compound; symmetry; theory; remark; result
SbAsTe; Pc; r²SCAN+D4; -; magnetic moment 0.00 μB per formula unit
MgMnAl2O6; R3; r²SCAN+U; the magnetic order is undecided; net moment 3.0 μB/formula unit
Bi2GeO5; Cmc2_1; r2SCAN; -; total magnetic moment 0.00 μB per formula unit
VIr4Co3; I4/mmm; v2-sregTM; "doubtful; another spin order may be lower"; total magnetic moment per formula unit 3.31 μB
Eu2Os3B5; C2; r2SCAN; -; total magnetic moment 0.00 μB per formula unit
Cu15CdGa4; P4/mmm; PBEsol; -; net magnetic moment 0.00 μB per formula unit
TlGeS; P-3m1; vdW-DF3-opt2; -; total magnetic moment per formula unit 0.00 μB
chlorine pentafluoride; Cmc2_1; r2SCAN; -; magnetic moment 0.00 μB per formula unit
BaSrTaNbO7; Cm; r2SCAN; -; total spin moment 0.00 μB/formula unit
Rb4C12(CO3); Pm; r²SCAN+rVV10; -; magnetic moment 0.00 μB per formula unit
MnCo5N2; Cmmm; r2SCAN; -; magnetic moment per formula unit 0.00 μB
Ti3Mg5; Pmmm; r2SCAN; another spin order may be lower; total spin moment 3.54 μB per formula unit
YMoSbO7; P-1; r²SCAN+rVV10; -; magnetic moment 0.00 μB/formula unit
Mg5FeS6; C2/m; LDA; another spin order may be lower; total magnetic moment 4.00 μB per formula unit
Sc2ClF5; P2/m; r²SCAN+rVV10; -; magnetic moment per formula unit 0.00 μB
Zr4Rh7Ge6; Im-3m; r2SCAN; -; magnetic moment 0.00 μB per formula unit